Simulation summary

| formula | space group | theory | result |
|---|---|---|---|
| hexagonal AuLiNa2Te2 | No. 187 | r2SCAN+rVV10 | net spin moment 0.00 μ_B/atom |
| CaPt2Si2 | P4/nmm | r²SCAN | atomic volume 17.4 A^3/atom |
| orthorhombic Lu2Ba2S5 | No. 38 | r2SCAN+rVV10 | calculated density 5.46 g/cm^3; signed distance to the hull of all other phases (positive above) 90 meV atom⁻¹; cohesion energy 5.59 eV per atom |
| monoclinic Au2CuKS2 | No. 13 | HSE06 | calculated minimum direct band gap 2.44 eV |